ZnCl2 (R-3m)
functional: PBE+D3(BJ)
cell volume (hexagonal axes, Z = 3): 190.4 Å³
volume per atom: 21.16 Å³

thallium beryllium bromide TlBeBr₄ (P3̄)
functional: r²SCAN+rVV10
unit cell volume (Z = 2): 333.5 Å³

Mg₂AsI (P3m1)
functional: PBE
cell volume V: 109.1 Å³
number of formula units Z: 1
volume per atom: 27.27 Å³

beta-Ga₂O₃
functional: r²SCAN+D3(BJ)-ATM
unit-cell volume: 208.9 Å³
number of formula units Z: 4

nickel chromium selenide Ni₂CrSe₄ (C2/m)
functional: r2SCAN
volume of the conventional unit cell (Z = 2): 252.1 Å³

Sr₅Pt₄ intermetallic (C2/m)
functional: PBEsol
volume of the unit cell: 507.9 Å³
number of formula units Z: 2

hafnium tungsten palladium silicide HfWPd₂Si₂ (Pmn2₁)
functional: HSE12
volume of the unit cell: 179.6 Å³
number of formula units Z: 2

indium mercury bismuth phosphide InHgBi₂P₂ (Pm)
functional: PET-OMat-S (machine-learned potential)
unit-cell volume (6 atoms): 160.8 Å³

ZrSiSe₄ (P4̄m2)
functional: PBEsol
unit cell volume: 133.6 Å³
number of atoms in the cell: 6

magnesium cadmium mercury sulfide MgCd₂HgS₄ (Cm)
functional: MACE-MPA-0+D3(BJ) (machine-learned potential)
unit-cell volume (16 atoms): 395.4 Å³

strontium manganese oxide Sr₄MnO₅ (Pmn2₁)
functional: r²SCAN+U
unit cell volume (20 atoms): 325.4 Å³

cristobalite-type BAsO4 (I-4)
functional: PET-OMAD-S (machine-learned potential)
unit cell volume: 139.5 Å³
number of atoms in the cell: 12

double perovskite InNaCs₂Br₆
functional: LDA
unit cell volume: 1286 Å³
number of formula units Z: 4

barium lead titanium oxide BaPbTi₂O₆ (I4mm)
functional: MACE-MPA-0 (machine-learned potential)
volume of the conventional unit cell: 283.9 Å³
number of formula units Z: 2

GaIn₂Sb₂As (Imm2)
functional: MACE-MPA-0 (machine-learned potential)
unit cell volume (Z = 2): 381.6 Å³

WCrCo₆ intermetallic (Pmm2)
functional: r2SCAN
remark: doubtful
cell volume: 90.15 Å³
number of formula units Z: 1